## Ni1 Sc1 Sn3 (Cmmm, #65)
DFT-r2SCAN results
unit cell volume: 444.0 Å³
number of atoms in the cell: 20

## Al1 Ir2 Sc1 (Fm-3m, #225)
PET-MAD-S 1.6 (machine-learned potential) results
unit cell volume: 241.2 Å³
number of formula units Z: 4
volume per atom: 15.07 Å³

## C1 Ge1 Si1 Sn1 (Pmn21, #31)
DFT (LDA) results
unit cell volume (8 atoms): 140.3 Å³
volume per atom: 17.53 Å³

## nickel monoarsenide (Cmc21, #36)
PET-OMat-S (machine-learned potential) results
remark: doubtful
unit cell volume (Z = 12): 344.9 Å³